Q: What does G0W0@r2SCAN+U with spin-orbit coupling give for Cr3 Mo2 O12 in Cm (start: r²SCAN+U)?
A: The exchange splitting of the conduction band minimum from G0W0 on top of r2SCAN+U including spin-orbit coupling is 0.23 eV.